DFT results

With r²SCAN, we obtain for AlTcZr₂ [#225] a shear modulus of 52 GPa and a Young's modulus of 139 GPa.

With r²SCAN, we obtain for germanium selenide (GeSe) [#59] a hole mass (along b) of 0.068 m_e, a hole mass (along c) of 0.14 m_e and a hole mass (along a) of 0.18 m_e.

Calculations on Ga₂ZnPd₂Y [#164] with PET-OMat-S (machine-learned potential) yield a volume of 17.9 Å³ per atom.

With r²SCAN, we obtain for β-molybdenum digermanide [#139] an interband ε2 (3 eV) of 44 and an interband ε2 (5 eV) of 14.